{"formula": "RuRh5Pt2", "sg": "I4/mmm", "xc": "DFT (r2SCAN)", "formation energy [eV/atom]": -0.02}
{"formula": "MnBr2·4H2O", "sg": "P21/c", "xc": "r²SCAN+U+rVV10", "electrons per atom (filled shells, Mn 3d)": 5.2, "band centre from the valence band top (filled shells, Mn 3d) [eV]": -2.20, "electrons per atom (filled shells, O 2p)": 5.0, "band centre from the valence band top (filled shells, O 2p) [eV]": -5.30, "electrons per atom (filled shells, H 1s)": 0.4, "band centre from the valence band top (filled shells, H 1s) [eV]": -7.95}